First-principles data

Calculations on cubic MnCo (Pm-3m) with MACE-MPA-0 (machine-learned potential) yield a unit-cell volume (2 atoms) of 23.76 Å³. Calculations on tetragonal MgHfCu4Zn2 (P4/mmm) with PBEsol yield a conventional cell volume of 111.1 Å³, a number of formula units Z of 1 and a volume per atom of 13.89 Å³. With LDA, we obtain for 1T-TiS2 (P-3m1) a cell volume V (Z = 1) of 51.62 Å³ and a volume per atom of 17.21 Å³. With PET-OMat-S (machine-learned potential), we obtain for hexagonal YRu3AlSb (P-6m2) a volume of the unit cell of 110.0 Å³, a number of formula units Z of 1 and a volume per atom of 18.33 Å³.